{"formula": "cubic CoGa(111)/rhombohedral RbHoO2(0001) interface", "xc": "r2SCAN+rVV10", "shortest distance across [Å]": 3.55, "interface dipole [eV]": 3.46}
{"formula": "La2O2(SeO3)", "sg": "Pc", "xc": "r2SCAN", "electron density of states mass [m_e]": 6.8, "effective density of conduction states at 300 K [per cm³]": 4.4e+20, "distance to the next conduction band [eV]": 0.01, "hole mass [m_e]": 6.2, "hole density of states mass [m_e]": 9.6, "effective density of valence states at 300 K [per cm³]": 7.4e+20}
{"formula": "Ca2AgZn4Ge3", "sg": "P-4m2", "case": "neutral germanium vacancy defect (4-fold site), 30-site supercell", "xc": "PBEsol", "remark": "doubtful: the cell's symmetry or starting geometry may have kept it from a lower structure", "mean outward shift of the defect site's first shell of neighbours [Å]": -0.733, "largest shift of a host atom [Å]": 0.753}
{"formula": "ScPt7", "sg": "Fm-3m", "xc": "r2SCAN", "density of states within about 0.2 eV of the Fermi level [states/eV per atom]": 1.020}
{"formula": "KYCu2P2", "sg": "P-3m1", "xc": "r2SCAN+rVV10", "energy of formation [eV/atom]": -0.86}
{"formula": "CsCl-type cobalt monosilicide", "case": "+4.5% [001]/[110] shear strain", "xc": "r2SCAN", "lowest optical phonon at the zone centre (negative if imaginary) [cm⁻¹]": 244.6}
{"formula": "RbPuGeSe3", "sg": "P21/m", "xc": "r2SCAN+rVV10 shifted to the HSE06 gap", "refractive index at long wavelengths": 2.60, "electronic permittivity": 6.76, "refractive index at 589 nm": 2.92, "birefringence at long wavelengths": 0.554, "birefringence at 589 nm": 0.772, "onset of direct absorption at 1 per μm [eV]": 1.48}
{"formula": "Na3LaP2", "sg": "P-3m1", "xc": "r2SCAN shifted to the HSE06 gap", "refractive index at 589 nm (across c)": 3.79, "refractive index at 589 nm (along c)": 3.56}
{"formula": "Cu3V2F12·12H2O", "sg": "P-1", "xc": "r2SCAN+U shifted to the HSE06 gap", "refractive index at long wavelengths": 1.49, "electronic permittivity": 2.22, "refractive index at 589 nm": 1.50, "birefringence at long wavelengths": 0.025, "birefringence at 589 nm": 0.026, "Abbe number": 49}
{"formula": "trigonal Sb2Te(0001)/tetragonal La2O2Te(102) interface", "xc": "r2SCAN+rVV10", "shortest distance across [Å]": 3.51, "interface dipole [eV]": 0.95}
{"formula": "BSi2P", "sg": "I-42d", "xc": "HSE06", "energy of formation [eV/atom]": -0.20}
{"formula": "ordered Ge1.5Si1.5C", "sg": "R3m", "xc": "HSE06", "calculated band gap [eV]": 0.00}
{"formula": "YScAs2O8", "sg": "I-4m2", "case": "neutral arsenic vacancy defect (site 2 of 2), 36-site supercell", "xc": "HSE06", "calculated widest gap near the Fermi level [eV]": 2.233, "calculated gap between filled and empty levels [eV]": 0.813, "net spin moment of the cell [μB]": 1, "largest spin moment on one atom [μB]": 0.274}
{"formula": "Y15HfO24", "sg": "C2", "xc": "r2SCAN", "volume [Å³/atom]": 14.8}
{"formula": "PON9", "sg": "P21/c", "case": "(120) surface plane", "xc": "r2SCAN+rVV10", "surface energy [J/m2]": 0.18}
{"formula": "SrB12Cl12", "sg": "P31c", "xc": "r2SCAN", "energy of formation [eV/atom]": -1.04}
{"formula": "Mg2(SeO3)F2", "sg": "Pnma", "xc": "r2SCAN", "elastic constant (C11) [GPa]": 148, "elastic constant (C12) [GPa]": 42.4, "elastic constant (C13) [GPa]": 41.0, "elastic constant (C22) [GPa]": 196, "elastic constant (C23) [GPa]": 42.9, "elastic constant (C33) [GPa]": 119}
{"formula": "FeRh6Pt2", "sg": "P42/mnm", "xc": "r2SCAN", "nearest neighbours (Rh–Pt) [Å]": 2.67, "nearest neighbours (Fe–Pt) [Å]": 2.68}
{"formula": "ZnSc2F8", "sg": "C2/m", "xc": "r2SCAN", "shear modulus [GPa]": 40.7, "Young's modulus [GPa]": 106, "Poisson ratio": 0.30, "density [g/cm³]": 3.83, "hydrostatic bulk modulus [GPa]": 75.0, "universal anisotropy index": 2.8}
{"formula": "Rb3Ho2BiS6", "sg": "C2/m", "xc": "r2SCAN+rVV10", "remark": "4f levels left out", "energy above hull [meV/atom]": 0.0, "density [g/cm³]": 5.03}
{"formula": "YCd2SbO6", "sg": "R3", "xc": "r2SCAN shifted to the HSE06 gap", "refractive index at 589 nm (across c)": 2.02, "refractive index at 589 nm (along c)": 1.98}
{"formula": "BaZr2F10", "sg": "C2/c", "case": "hydrogen interstitial, at the defect's most favorable μ limit", "xc": "r2SCAN with HSE06 band edges", "formation energy with Fermi level in mid gap [eV]": 0.34}
{"formula": "AlZn2SbSO5", "sg": "P1", "xc": "PBEsol", "lowest optical phonon at the zone centre (negative if imaginary) [cm⁻¹]": 72.35}
{"formula": "Mn3NiRh2As3", "sg": "Amm2", "xc": "r2SCAN", "energy of formation [eV/atom]": -0.47}